Calculated properties

| Compound | Symmetry | Functional | Conventional cell volume (20 atoms) [Å³] | Volume per atom [Å³] |
|---|---|---|---|---|
| La2Co3 | Cmce | r2SCAN | 399.6 | 19.98 |